DFT results

Crystal	Space group	Functional	Result
rock-salt barium selenide	Fm3̄m	r2SCAN+rVV10	average second-order on-site IFC of Ba atoms 68 N/m; average second-order on-site IFC of Se atoms 59 N/m
β-InSe	P63/mmc	r2SCAN+rVV10	average second-order on-site IFC of In atoms 127 N/m; average second-order on-site IFC of Se atoms 113 N/m